Computed values

Chevrel-phase DyMo6Se8 / r2SCAN meta-GGA / average interband contribution to Im(ε) in the 800–2500 nm range 3.8
tetragonal Pt12In3Ga in P4/mmm, tetragonal / r2SCAN meta-GGA / average interband contribution to Im(ε) in the 800–2500 nm range 27
orthorhombic TiV2Mo3B4 in Amm2, orthorhombic / r2SCAN meta-GGA / average interband contribution to Im(ε) in the 800–2500 nm range 46
hexagonal Mg3NiAl3Si2 in P-62m, hexagonal / r2SCAN meta-GGA / average interband contribution to Im(ε) in the 800–2500 nm range 20
Y4BiTeSe2 in P2/m / r2SCAN+rVV10 / average interband contribution to Im(ε) in the 800–2500 nm range 18
tetragonal MgZr5Zn4 in P4/mmm, tetragonal / r2SCAN meta-GGA / average interband contribution to Im(ε) in the 800–2500 nm range 32
ZrTaB2 in Amm2 / r2SCAN meta-GGA / average interband contribution to Im(ε) in the 800–2500 nm range 15
tetragonal BaAg6Zn2 in P4/mmm, tetragonal / r2SCAN meta-GGA / average interband contribution to Im(ε) in the 800–2500 nm range 44
Pd6Cu5In in Cmmm / r2SCAN meta-GGA / average interband contribution to Im(ε) in the 800–2500 nm range 30
tetragonal La3Nb2N6 in I4/mmm, tetragonal / r2SCAN meta-GGA / average interband contribution to Im(ε) in the 800–2500 nm range 2.0
rhombohedral Ba3Pd7B2 in R-3m, rhombohedral / r2SCAN meta-GGA / average interband contribution to Im(ε) in the 800–2500 nm range 28
tetragonal LiPd4HgP in P4/mmm, tetragonal / r2SCAN meta-GGA / average interband contribution to Im(ε) in the 800–2500 nm range 37